First-principles data

| compound | symmetry | functional | result |
|---|---|---|---|
| MnCo4Ga2Al | P4/mmm | r2SCAN meta-GGA | cell volume V 92.64 Å³; number of formula units Z 1 |
| ZrInGa2 | I-4m2 | r2SCAN meta-GGA | unit cell volume (8 atoms) 151.3 Å³ |
| Cs2ZnGe3Te8 | P212121 | r²SCAN+D4 | volume of the unit cell (Z = 4) 2101 Å³ |
| Ti5Ru3Ga2 | P3m1 | r2SCAN meta-GGA | volume of the unit cell (Z = 1) 155.5 Å³; volume per atom 15.55 Å³ |
| WMoSe4 | Pmmn | PBE+D3(BJ) | unit cell volume 237.6 Å³; number of formula units Z 2 |
| LiNbOsSn | F-43m | DFT (PBEsol) | unit cell volume (16 atoms) 249.2 Å³ |
| Tl3AsS3 | R3m | LAK | unit cell volume (hexagonal axes, 21 atoms) 634.2 Å³ |
| Pt2O2(SeO3) | P21/m | r²SCAN+rVV10 | unit cell volume 411.5 Å³; number of atoms in the cell 32; volume per atom 12.86 Å³ |